| Compound | Symmetry | Functional | Result |
|---|---|---|---|
| AlB2-type magnesium diboride | P6/mmm | DFT (PBEsol) | unit-cell volume 28.42 Å³; number of atoms in the cell 3 |
| Ge6S3SeTe2 | C2/m | DFT (LDA) | unit cell volume (Z = 2) 507.6 Å³ |
| HfMoS2Te2 | P3m1 | rVV10 | volume of the unit cell (Z = 1) 146.1 Å³ |
| CaLaPt | Cmcm | r2SCAN+rVV10 | unit cell volume 371.3 Å³; number of atoms in the cell 12 |